Simulation summary

## monoclinic LaTaO4(100)/cubic SrTiO3(110)
r2SCAN+rVV10 with HSE06 band edges results
VBO (film relative to the substrate): -0.05 eV
CBO (film relative to the substrate): 1.61 eV

## SiC(110) (F-43m)/cubic GaN(110)
r2SCAN+rVV10 with HSE06 band edges results
VBO (film relative to the substrate): 0.63 eV
expt.: the interface of GaN with SiC: valence band offset 0.48 eV (in size, (0001) face, type II, capacitance-voltage)

## cubic NaCl(100)/monoclinic Ta2O5(110)
r2SCAN+rVV10 with HSE06 band edges results
VBO (film relative to the substrate): -0.760 eV
CBO (film relative to the substrate): 1.24 eV

## orthorhombic Si2N2O(110)/tetragonal HfO2(100), lattice match 2
r2SCAN+rVV10 with HSE06 band edges results
VBO (film relative to the substrate): 0.954 eV
CBO (film relative to the substrate): 1.30 eV

## P-3m1 MgBr2(0001) on R-3c IrF3(0001)
r2SCAN+rVV10 with HSE06 band edges results
VBO (film relative to the substrate): -2.11 eV
CBO (film relative to the substrate): 0.120 eV

## X1-La2SiO5(010)/rhombohedral RbYS2(10-14)
r2SCAN+rVV10 with HSE06 band edges results
VBO (film relative to the substrate): -1.89 eV
CBO (film relative to the substrate): 1.13 eV

## I-42d SiO2(100) on Pnma ThSe2(101)
r2SCAN+rVV10 with HSE06 band edges results
VBO (film relative to the substrate): -4.24 eV
CBO (film relative to the substrate): 2.53 eV

## monoclinic HfS3(001)/monoclinic MgWO4(110)
r2SCAN+rVV10 with HSE06 band edges results
VBO (film relative to the substrate): 1.24 eV
CBO (film relative to the substrate): -1.64 eV

## rhombohedral GeTe(11-20)/cubic Cs2SnCl6(110)
r2SCAN+rVV10 with HSE06 band edges results
VBO (film relative to the substrate): 3.55 eV
CBO (film relative to the substrate): 0.334 eV

## cubic AlAs(100)/orthorhombic Mg2SiO4(101)
r2SCAN+rVV10 with HSE06 band edges results
VBO (film relative to the substrate): 3.40 eV
CBO (film relative to the substrate): -1.40 eV

## tetragonal BaZrN2(001)/trigonal PtS2(0001)
r2SCAN+rVV10 with HSE06 band edges results
VBO (film relative to the substrate): 0.45 eV
CBO (film relative to the substrate): 1.23 eV

## chalcopyrite AgAlTe2(103)/chalcopyrite AgGaTe2(103), lattice match 3
r2SCAN+rVV10 with dielectric-dependent hybrid r2SCAN band edges results
remark: not checked against measurements
VBO (film relative to the substrate): -0.36 eV
CBO (film relative to the substrate): 0.77 eV